Simulation summary

InAlP2 (space group I-42d), interstitial H | HSE06 hybrid DFT | (1+/1-) charge transition level above the VBM: 1.43 eV | (1+/1-) charge transition level below the CBM: 0.92 eV
calcium magnesium silicide (CaMgSi) (space group Pnma, orthorhombic), Mg<sub>i</sub> | r²SCAN with HSE06 band edges (remark: further charges may be stable) | (2+/1+) charge transition level above the VBM: 0.24 eV | (2+/1+) charge transition level below the CBM: 0.05 eV | (1+/0) charge transition level above the VBM: 0.28 eV | (1+/0) charge transition level below the CBM: 0.01 eV
YSnF<sub>7</sub> (space group P2<sub>1</sub>/c, monoclinic), Y<sub>Sn</sub> | r²SCAN with HSE06 band edges (remark: further charges may be stable) | (0/1-) charge transition level above the VBM: 3.00 eV | (0/1-) charge transition level below the CBM: 4.67 eV
KCuS (space group Pnma, orthorhombic), F<sub>S</sub> | HSE06 hybrid DFT | (1+/0) charge transition level above the VBM: 1.70 eV | (1+/0) charge transition level below the CBM: 1.25 eV | (0/1-) charge transition level above the VBM: 1.85 eV | (0/1-) charge transition level below the CBM: 1.10 eV
Cs<sub>3</sub>Y(PO<sub>4</sub>)<sub>2</sub> (space group P2<sub>1</sub>, monoclinic), Mg<sub>Y</sub>, at (0.34, 0.79, 0.34), Wyckoff 2a | r²SCAN with HSE06 band edges (remark: further charges may be stable) | (0/1-) charge transition level above the VBM: 1.86 eV | (0/1-) charge transition level below the CBM: 4.39 eV
Sr<sub>2</sub>GaAlSe<sub>5</sub> (space group Cmc2<sub>1</sub>, orthorhombic), Fe<sub>Ga</sub> | HSE06 hybrid DFT | (0/1-) charge transition level above the VBM: 1.01 eV | (0/1-) charge transition level below the CBM: 1.26 eV
MgCdSi2P4 (space group I-4), In on Cd's site | DD-RSH-CAM | (1+/0) charge transition level above the VBM: 2.16 eV | (1+/0) charge transition level below the CBM: 0.04 eV
Cu<sub>2</sub>GaAlSe<sub>4</sub> (space group I-42m, tetragonal), Mg<sub>Cu</sub> | r²SCAN with HSE06 band edges | (1+/0) charge transition level above the VBM: 1.35 eV | (1+/0) charge transition level below the CBM: 0.02 eV
xenotime terbium phosphate, S<sub>O</sub> | r²SCAN with HSE06 band edges (remark: further charges may be stable; 4f levels left out) | (2+/0) charge transition level above the VBM: 1.53 eV | (2+/0) charge transition level below the CBM: 6.34 eV | (0/2-) charge transition level above the VBM: 6.22 eV | (0/2-) charge transition level below the CBM: 1.66 eV
10H-silicon carbide (space group P3m1, trigonal), vanadium on the Si site, 1c site (2/3, 1/3, 0.7) | HSE06 hybrid DFT | (1+/0) charge transition level above the VBM: 1.14 eV | (1+/0) charge transition level below the CBM: 1.76 eV | (0/1-) charge transition level above the VBM: 2.17 eV | (0/1-) charge transition level below the CBM: 0.73 eV [measured: SiC (6H, P63mc): defect level above the valence band 1.6 eV (for V, donor, D0/D+, photo-ESR), defect level below the conduction band 1635 meV (single crystal, for V, donor, k1 site, photoinduced transient spectroscopy), defect level above the valence band 2.4 eV (for V, acceptor), defect level below the conduction band 840 meV (single crystal, for V, 150 to 320 K, vanadium acceptor, k1 site, thermal activation energy, tentative assignment, photoinduced transient spectroscopy)]
Sr3AlP3 (space group Cmce), interstitial Al | HSE06 hybrid DFT (remark: further charges may be stable) | (3+/1+) charge transition level above the VBM: 1.29 eV | (3+/1+) charge transition level below the CBM: 0.50 eV
Ca<sub>2</sub>MgAs<sub>2</sub> (space group Cmc2<sub>1</sub>, orthorhombic), Li<sub>Mg</sub> | r²SCAN+rVV10 with HSE06 band edges | (0/1-) charge transition level above the VBM: 0.04 eV | (0/1-) charge transition level below the CBM: 1.86 eV